Crystal & Space group & Functional & Band center of the strongest IR absorption [1/cm] & Integrated intensity of the strongest infrared absorption band [km/mol] & sum of infrared (IR) band intensities [km/mol] & Maximum polar-mode LO frequency ωLO [1/cm] \\
\hline
Ca4ZnO5 & I4 & r2SCAN & 272 & 1827 & 6903 & 580 \\
Al2TeS2 & I41md & r²SCAN+rVV10 and r²SCAN & 359 & 1183 & 1998 & 503 \\
CaV3O8 & C2/m & PBEsol+U & 682 & 4034 & 18933 & 997 \\
cubic perovskite rubidium magnesium fluoride & - & r2SCAN & 291 & 587 & 1136 & 507 \\
In2GaAlTe4 & C2 & r²SCAN+rVV10 and r²SCAN & 316 & 621 & 2235 & 326 \\
CuZn3InS5 & P1 & r2SCAN & 264 & 623 & 2492 & 350 \\
Ba2Zn(BO3)2 & C2/m & r2SCAN & 1192 & 2664 & 8195 & 1331 \\
Sr4BiO7 & P21 & r²SCAN and HSE06 & 305 & 926 & 6924 & 640 \\